Calculated properties

1. Ge2AsTe6 in C2/c: r2SCAN meta-GGA bulk elastic modulus 24 GPa
2. NbPd6Ga in P4/mmm: GGA-PBEsol bulk elastic modulus 205 GPa
3. Rh2O2F3 in C2/c: r2SCAN meta-GGA bulk elastic modulus 138 GPa
4. YHf2Fe9 in R-3m: r2SCAN meta-GGA bulk elastic modulus 147 GPa
5. YPt2Cu in P4/mmm: r2SCAN meta-GGA bulk elastic modulus 156 GPa
6. 8H perovskite NaBa4Ru3O12: r2SCAN meta-GGA bulk elastic modulus 102 GPa
7. Mn2Pb in Cmcm: r2SCAN meta-GGA bulk elastic modulus 58 GPa
8. KNaAl2Te2Se2 in C2/c: r²SCAN+rVV10 bulk elastic modulus 20 GPa
9. YMnCoGe2 in I-4m2: r2SCAN meta-GGA bulk elastic modulus 100 GPa
10. ZrFeNiSi2 in I-4m2: MACE-MPA-0 (machine-learned potential) bulk elastic modulus 166 GPa
11. Mg15Si in P-6m2: r2SCAN meta-GGA bulk elastic modulus 42 GPa
12. Zr3Ni8Al in R3m: r2SCAN meta-GGA bulk elastic modulus 181 GPa